Crystal & Symmetry & Functional & Remark & Result \\
\hline
Ag₂AlAsS₄ & P1 & r2SCAN meta-GGA & signs depend on the cell's orientation & piezo coefficient d21 -8.2 pC/N; piezo coefficient d22 9.1 pC/N; piezo coefficient d23 -3.3 pC/N; piezo coefficient d24 8.9 pC/N; piezo coefficient d25 1.3 pC/N; piezo coefficient d26 23.4 pC/N \\
calcium lanthanum ruthenium oxide (Ca₂LaRuO₆) & Pc & r2SCAN and HSE06 & signs depend on the cell's orientation & piezo coefficient d11 -2.9 pC/N; piezo coefficient d12 3.0 pC/N; piezo coefficient d13 0.5 pC/N; piezo coefficient d15 -0.9 pC/N; piezo coefficient d24 -2.0 pC/N; piezo coefficient d26 1.3 pC/N \\
Ca4LaO(BO3)3 & Cm & r2SCAN meta-GGA & signs depend on the cell's orientation & piezo coefficient d31 3.1 pC/N; piezo coefficient d32 2.8 pC/N; piezo coefficient d33 -3.4 pC/N; piezo coefficient d35 0.8 pC/N \\
CaAl₂SiO₆ & C2 & r2SCAN meta-GGA & signs depend on the cell's orientation & piezo coefficient d34 -0.6 pC/N; piezo coefficient d36 0.2 pC/N \\